{"compound": "C4H12N2O8SeU", "space_group": "No. 12", "method": "r²SCAN+rVV10", "calculated band-gap energy [eV]": 2.7}